compound	symmetry	system	method	phonon frequency at 50% of cumulative κ_lat (grain size 100 nm) [cm⁻¹]	phonon frequency at 90% of cumulative κ_lat (grain size 100 nm) [cm⁻¹]
tetragonal CaF₆FeMn	P4₂nm	evaluated at temperature T = 300 K	r2SCAN+U	77	213
rhombohedral Bi₆MnTe₁₀	R3̄m	evaluated at temperature T = 300 K	r2SCAN+rVV10	33	89
orthorhombic LiO₄PV	Cmcm	evaluated at temperature T = 300 K	r2SCAN+U	125	233
tetragonal FeHfO₆Sb	P4₂nm	evaluated at temperature T = 300 K	r2SCAN+U	90	256
tetragonal MgO₂₀Ru₄Sr₁₀	I4/m	evaluated at temperature T = 300 K	DFT-r2SCAN	70	305
monoclinic Ca₂P₂S₆	P2₁/c	evaluated at temperature T = 300 K	DFT-r2SCAN	51	143
HoMnO3	Pnma	at 600 K	r2SCAN+U	77	451
rhombohedral AlGeS	R3̄m	evaluated at temperature T = 600 K	r2SCAN+rVV10	96	197
MgFe2O4	Cmcm	at 300 K	r2SCAN+U	112	325
alpha-copper niobate	-	evaluated at temperature T = 600 K	DFT-r2SCAN	71	306
orthorhombic Ca₂HfS₄	Cmmm	evaluated at temperature T = 300 K	DFT-r2SCAN	89	193
orthorhombic Ba₃Se₇Th	Imm2	evaluated at temperature T = 300 K	r2SCAN+rVV10	40	90